Computed values

O4PbSn in Cmmm, No. 65 was studied in r²SCAN shifted to the HSE06 gap, where its n_∞ equals 2.20, its electronic contribution to the dielectric constant equals 4.83, its refractive index n (λ = 589 nm) equals 2.44, its Δn(λ → ∞) equals 0.075, its birefringence Δn at 589 nm equals 0.167 and its energy at which direct absorption first reaches 1 per micrometre equals 1.96 eV. CrO6PuSr2 in P-1, No. 2 was studied in r²SCAN+U shifted to the HSE06 gap, where its n_∞ equals 2.23, its electronic contribution to the dielectric constant equals 4.99, its refractive index n (λ = 589 nm) equals 2.39, its Δn(λ → ∞) equals 0.160, its birefringence Δn at 589 nm equals 0.290 and its energy at which direct absorption first reaches 1 per micrometre equals 2.65 eV. Ag5BiSe4 in Immm was studied in r²SCAN shifted to the HSE06 gap, where its n_∞ equals 3.60, its electronic contribution to the dielectric constant equals 13.0, its refractive index n (λ = 589 nm) equals 4.26, its Δn(λ → ∞) equals 0.539, its birefringence Δn at 589 nm equals 0.305 and its energy at which direct absorption first reaches 1 per micrometre equals 0.83 eV. Within r²SCAN+rVV10 shifted to the HSE06 gap, AgClHg in Pmn21, No. 31 is found to have a n_∞ of 3.83, an electronic contribution to the dielectric constant of 14.7, a Δn(λ → ∞) of 1.550, a birefringence Δn at 589 nm of 1.816 and an energy at which direct absorption first reaches 1 per micrometre of 0.72 eV. F2H4O in P21/c, No. 14 was studied in r²SCAN+rVV10 shifted to the HSE06 gap, where its n_∞ equals 1.37, its electronic contribution to the dielectric constant equals 1.89, its refractive index n (λ = 589 nm) equals 1.38, its Δn(λ → ∞) equals 0.042, its birefringence Δn at 589 nm equals 0.043 and its Abbe number (ν_d) equals 130. Within r²SCAN+rVV10 shifted to the HSE06 gap, ordered Rb2AuBr0.5Cl0.5 in P2/m, No. 10 is found to have a n_∞ of 1.87, an electronic contribution to the dielectric constant of 3.50, a refractive index n (λ = 589 nm) of 1.97, a Δn(λ → ∞) of 0.031, a birefringence Δn at 589 nm of 0.061 and an Abbe number (ν_d) of 11. RbCdBe2F8 in C2/m was studied in r²SCAN shifted to the HSE06 gap, where its n_∞ equals 1.57, its electronic contribution to the dielectric constant equals 2.46, its refractive index n (λ = 589 nm) equals 1.65, its Δn(λ → ∞) equals 0.392, its birefringence Δn at 589 nm equals 0.571 and its energy at which direct absorption first reaches 1 per micrometre equals 2.91 eV. HInO5S in C2/c, No. 15 was studied in r²SCAN shifted to the HSE06 gap, where its n_∞ equals 1.63, its electronic contribution to the dielectric constant equals 2.67, its refractive index n (λ = 589 nm) equals 1.65, its Δn(λ → ∞) equals 0.019, its birefringence Δn at 589 nm equals 0.017 and its Abbe number (ν_d) equals 68. AsBr6CsSn in P312, No. 149 was studied in r²SCAN+rVV10 shifted to the HSE06 gap, where its n_∞ equals 2.07, its electronic contribution to the dielectric constant equals 4.30, its refractive index n (λ = 589 nm) equals 2.20, its Δn(λ → ∞) equals 0.040, its birefringence Δn at 589 nm equals 0.054 and its Abbe number (ν_d) equals 11. Within r²SCAN+rVV10 shifted to the HSE06 gap, TlAgSeCl6 in P312 is found to have a n_∞ of 2.20, an electronic contribution to the dielectric constant of 4.83, a refractive index n (λ = 589 nm) of 2.37, a Δn(λ → ∞) of 0.026, a birefringence Δn at 589 nm of 0.046 and an Abbe number (ν_d) of 7.4. Within r²SCAN+rVV10 shifted to the HSE06 gap, Pu2Te6TiTl3 in C2/m, No. 12 is found to have a n_∞ of 3.24, an electronic contribution to the dielectric constant of 10.5, a refractive index n (λ = 589 nm) of 3.32, a Δn(λ → ∞) of 0.155, a birefringence Δn at 589 nm of 0.589 and an energy at which direct absorption first reaches 1 per micrometre of 1.26 eV. Within r²SCAN+rVV10 shifted to the HSE06 gap, AgAsCs2I6 in Fm-3m, No. 225 is found to have a n_∞ of 2.80, an electronic contribution to the dielectric constant of 7.87, a refractive index n (λ = 589 nm) of 4.06, an energy at which direct absorption first reaches 1 per micrometre of 1.79 eV, a computed absorption onset relative to the band gap of 1.01 eV and an energy at which direct absorption first reaches 10 per micrometre of 1.96 eV. Within r²SCAN+rVV10 shifted to the HSE06 gap, C4H5AgN4S2 in P-1, No. 2 is found to have a n_∞ of 1.90, an electronic contribution to the dielectric constant of 3.61, a refractive index n (λ = 589 nm) of 1.95, a Δn(λ → ∞) of 0.398, a birefringence Δn at 589 nm of 0.439 and an Abbe number (ν_d) of 22. Na2O7S2 in P-1, No. 2 was studied in r²SCAN shifted to the HSE06 gap, where its n_∞ equals 1.55, its electronic contribution to the dielectric constant equals 2.40, its refractive index n (λ = 589 nm) equals 1.56, its Δn(λ → ∞) equals 0.007, its birefringence Δn at 589 nm equals 0.007 and its Abbe number (ν_d) equals 80. K2S6Sc2Ti in C2/m, No. 12 was studied in r²SCAN shifted to the HSE06 gap, where its n_∞ equals 2.44, its electronic contribution to the dielectric constant equals 5.94, its refractive index n (λ = 589 nm) equals 2.80, its Δn(λ → ∞) equals 0.307, its birefringence Δn at 589 nm equals 0.603 and its energy at which direct absorption first reaches 1 per micrometre equals 2.32 eV. Within r²SCAN+rVV10 shifted to the HSE06 gap, AlCdInSe3Te in P1, No. 1 is found to have a n_∞ of 2.59, an electronic contribution to the dielectric constant of 6.70, a refractive index n (λ = 589 nm) of 2.88, a Δn(λ → ∞) of 0.076, a birefringence Δn at 589 nm of 0.188 and an energy at which direct absorption first reaches 1 per micrometre of 2.26 eV. CaInP in P3m1, No. 156 was studied in r²SCAN+rVV10 shifted to the HSE06 gap, where its n_∞ equals 3.29, its electronic contribution to the dielectric constant equals 10.8, its refractive index n (λ = 589 nm) equals 4.37, its Δn(λ → ∞) equals 0.015, its birefringence Δn at 589 nm equals 0.176 and its energy at which direct absorption first reaches 1 per micrometre equals 1.85 eV. Within r²SCAN+rVV10 shifted to the HSE06 gap, Cl3RbZn in Cmc21, No. 36 is found to have a n_∞ of 1.68, an electronic contribution to the dielectric constant of 2.81, a refractive index n (λ = 589 nm) of 1.70, a Δn(λ → ∞) of 0.033, a birefringence Δn at 589 nm of 0.036 and an Abbe number (ν_d) of 46. Within r²SCAN+rVV10 shifted to the HSE06 gap, AuPS4 in P-1, No. 2 is found to have a n_∞ of 2.44, an electronic contribution to the dielectric constant of 5.96, a refractive index n (λ = 589 nm) of 2.71, a Δn(λ → ∞) of 0.694, a birefringence Δn at 589 nm of 0.968 and an energy at which direct absorption first reaches 1 per micrometre of 2.37 eV. Within r²SCAN+rVV10 shifted to the HSE06 gap, InSb2S4F in C2/m is found to have a n_∞ of 3.04, an electronic contribution to the dielectric constant of 9.25, a refractive index n (λ = 589 nm) of 3.59, a Δn(λ → ∞) of 0.504, a birefringence Δn at 589 nm of 0.809 and an energy at which direct absorption first reaches 1 per micrometre of 1.98 eV. Within r²SCAN+rVV10 shifted to the HSE06 gap, ClH4Tl in C2/m, No. 12 is found to have a n_∞ of 1.83, an electronic contribution to the dielectric constant of 3.34, a refractive index n (λ = 589 nm) of 1.89, a Δn(λ → ∞) of 0.238, a birefringence Δn at 589 nm of 0.281 and an Abbe number (ν_d) of 18. Within r²SCAN shifted to the HSE06 gap, CuO24P6Sb3 in R3, No. 146 is found to have a n_∞ of 1.73, an electronic contribution to the dielectric constant of 2.99, a refractive index n (λ = 589 nm) of 1.80, a Δn(λ → ∞) of 0.011, a birefringence Δn at 589 nm of 0.012 and an Abbe number (ν_d) of 9.5. Within r²SCAN shifted to the HSE06 gap, O2PdRa in Cmcm, No. 63 is found to have a n_∞ of 2.19, an electronic contribution to the dielectric constant of 4.80, a refractive index n (λ = 589 nm) of 2.31, a Δn(λ → ∞) of 0.291, a birefringence Δn at 589 nm of 0.407 and an energy at which direct absorption first reaches 1 per micrometre of 2.71 eV. Within r²SCAN+rVV10 shifted to the HSE06 gap, GeMg4Se6 in Cc, No. 9 is found to have a n_∞ of 2.32, an electronic contribution to the dielectric constant of 5.38, a refractive index n (λ = 589 nm) of 2.46, a Δn(λ → ∞) of 0.034, a birefringence Δn at 589 nm of 0.047 and an energy at which direct absorption first reaches 1 per micrometre of 2.62 eV. TlH2Br3 in C2/c was studied in r²SCAN+rVV10 shifted to the HSE06 gap, where its n_∞ equals 2.02, its electronic contribution to the dielectric constant equals 4.10, its refractive index n (λ = 589 nm) equals 2.09, its Δn(λ → ∞) equals 0.266, its birefringence Δn at 589 nm equals 0.294 and its Abbe number (ν_d) equals 21. Within r²SCAN shifted to the HSE06 gap, Cu4K2Se9Y4 in C2/m, No. 12 is found to have a n_∞ of 2.59, an electronic contribution to the dielectric constant of 6.73, a refractive index n (λ = 589 nm) of 2.87, a Δn(λ → ∞) of 0.126, a birefringence Δn at 589 nm of 0.195 and an energy at which direct absorption first reaches 1 per micrometre of 2.61 eV. Within r²SCAN+rVV10 shifted to the HSE06 gap, Cl3FOs in Pmma, No. 51 is found to have a n_∞ of 2.18, an electronic contribution to the dielectric constant of 4.76, a refractive index n (λ = 589 nm) of 2.37, a Δn(λ → ∞) of 0.258, a birefringence Δn at 589 nm of 0.283 and an energy at which direct absorption first reaches 1 per micrometre of 2.29 eV. Cl6LiMnSc in P-31c, No. 163 was studied in r²SCAN+U shifted to the HSE06 gap, where its n_∞ equals 1.85, its electronic contribution to the dielectric constant equals 3.43, its refractive index n (λ = 589 nm) equals 1.89, its Δn(λ → ∞) equals 0.001, its birefringence Δn at 589 nm equals 0.001 and its Abbe number (ν_d) equals 30. F6HK in C2/m, No. 12 was studied in r²SCAN shifted to the HSE06 gap, where its n_∞ equals 1.44, its electronic contribution to the dielectric constant equals 2.07, its refractive index n (λ = 589 nm) equals 1.46, its Δn(λ → ∞) equals 0.440, its birefringence Δn at 589 nm equals 0.495 and its energy at which direct absorption first reaches 1 per micrometre equals 4.95 eV. Within r²SCAN shifted to the HSE06 gap, F5FrPdRb2 in P4/mbm, No. 127 is found to have a n_∞ of 1.56, an electronic contribution to the dielectric constant of 2.44, a refractive index n (λ = 589 nm) of 1.57, a Δn(λ → ∞) of 0.018, a birefringence Δn at 589 nm of 0.019 and an Abbe number (ν_d) of 62. FeO9P3 in P-1, No. 2 was studied in r²SCAN+U shifted to the HSE06 gap, where its n_∞ equals 1.69, its electronic contribution to the dielectric constant equals 2.86, its refractive index n (λ = 589 nm) equals 1.72, its Δn(λ → ∞) equals 0.097, its birefringence Δn at 589 nm equals 0.125 and its Abbe number (ν_d) equals 25. NaMoSi2O6 in C2/c was studied in r²SCAN+U shifted to the HSE06 gap, where its n_∞ equals 1.81, its electronic contribution to the dielectric constant equals 3.26, its refractive index n (λ = 589 nm) equals 1.83, its Δn(λ → ∞) equals 0.049, its birefringence Δn at 589 nm equals 0.053 and its Abbe number (ν_d) equals 41.